Formula, Space group, System, Theory, Remark, Result
Pt2B, P63/mmc, -, vdW-DF2, -, density of electronic states g(E) within roughly 0.4 eV on either side of the Fermi level 0.537 states/eV per atom
Ru11Rh3, P3m1, "Cu substituting for Rh (site 2 of 3), 16.7% Cu", r2SCAN+SOC, doubtful: the differences between the cells may be largely numerical noise or rounding, density of electronic states g(E) within roughly 0.4 eV on either side of the Fermi level 0.905 states/eV per atom
Sn2Ge3, R3m, -, r2SCAN+SOC, -, density of electronic states g(E) within roughly 0.4 eV on either side of the Fermi level 0.054 states/eV per atom
PdPt2Ni8, C2/m, -, PBEsol, -, density of electronic states g(E) within roughly 0.4 eV on either side of the Fermi level 1.480 states/eV per atom; spin polarization near the Fermi level -56.27 %; maximum local spin moment 0.734 μB